DFT results

We ran r2SCAN+rVV10 on Im-3m Ir3Ge7(110) on F-43m InAs(110) and found that its shortest interatomic distance across the interface is 2.42 angstrom and its interface dipole (ID) is 0.255 eV.
We ran r2SCAN+rVV10 on Ru (0001) (P6$_{3}$/mmc) grown on GdGaO$_{3}$ (110) (Pnma) and found that its shortest interatomic distance across the interface is 2.09 angstrom and its interface dipole (ID) is 0.244 eV.